DFT results

| Formula | Space group | Method | Result |
|---|---|---|---|
| Pb2ZrTiO6 | Amm2 | PET-OMAD-S+D3(BJ) (machine-learned potential) | conventional cell volume (20 atoms) 264.2 Å³ |
| rhombohedral GeSb (germanium antimonide) | R3m, No. 160 | DFT (r2SCAN) | cell volume V (hexagonal axes) 494.8 Å³; number of atoms in the cell 18 |
| tetragonal HgMg4S5 | I-4, No. 82 | PET-OMat-S+D3(BJ) (machine-learned potential) | unit-cell volume 458.2 Å³; number of formula units Z 2 |
| Ta3W2C5 | R-3m | r2SCAN+rVV10 | volume of the unit cell (hexagonal axes, Z = 3) 323.8 Å³ |
| V2W2CN3 | Pmm2 | r2SCAN+SOC | unit cell volume (Z = 1) 76.05 Å³ |
| scheelite-type YVO4 | I41/a | CHGNet 0.3.0 (machine-learned potential) | conventional cell volume (24 atoms) 294.9 Å³; volume per atom 12.29 Å³ |
| NbVSi2 | Pmmm | DFT (PBE) | volume of the unit cell 58.07 Å³; number of formula units Z 1 |
| tetragonal Li2CuSi2 | I41/amd, No. 141 | DFT (PBEsol) | cell volume (Z = 4) 270.8 Å³ |
| AgCd | Pm-3m | SevenNet-l3i5 (machine-learned potential) | conventional cell volume (Z = 1) 39.18 Å³ |
| trigonal Ba6N3HBr2 | P-3m1, No. 164 | r2SCAN+rVV10 | conventional cell volume 324.0 Å³; number of atoms in the cell 12 |
| SbAsS3 | P21/c | r2SCAN+rVV10 | cell volume 497.4 Å³; number of formula units Z 4 |
| monoclinic InGa2Sb3 | Cm, No. 8 | PET-MAD-S 1.6+D3(BJ) (machine-learned potential) | cell volume V (Z = 4) 729.6 Å³ |
| monoclinic HgAu2GeSeS3 | Cm, No. 8 | DFT (r2SCAN) | unit cell volume (16 atoms) 390.2 Å³ |
| Cs2KMoI6 | Fm-3m | MACE-MPA-0 (machine-learned potential) | cell volume (40 atoms) 1904 Å³ |
| Al2Te3 | Cc | r2SCAN+rVV10 | unit-cell volume 637.6 Å³; number of atoms in the cell 20 |
| Cs2PbCl2I2 | I4/mmm | PET-MAD-S 1.6 (machine-learned potential) | unit cell volume 619.2 Å³; number of formula units Z 2 |
| tetragonal PaAsSe | P4/nmm, No. 129 | MACE-MPA-0 (machine-learned potential) | unit cell volume 134.0 Å³; number of formula units Z 2 |
| tetragonal HfRu4Zn2Ge | P4/mmm, No. 123 | HSEsol | conventional cell volume (8 atoms) 110.8 Å³ |
| orthorhombic BaBiO2Cl | Cmcm, No. 63 | DFT (PBEsol) | unit cell volume (Z = 4) 431.1 Å³; volume per atom 21.55 Å³ |
| orthorhombic NaBCl4 | Cmcm, No. 63 | DFT (LDA) | unit-cell volume (Z = 4) 520.4 Å³ |
| tetragonal Cu2InBS4 | I-4, No. 82 | DFT (LDA) | cell volume V (Z = 2) 264.7 Å³ |
| monoclinic La4BC4N | Pm, No. 6 | DFT (PBE) | volume of the unit cell 167.3 Å³; number of atoms in the cell 10; volume per atom 16.73 Å³ |
| orthorhombic Hf4TiB5 | Immm, No. 71 | DFT (PBEsol) | unit cell volume 267.1 Å³; number of formula units Z 2; volume per atom 13.36 Å³ |
| Pt6Ag5Au | I4/mmm | EAM (force field) | unit cell volume 378.8 Å³; number of formula units Z 2 |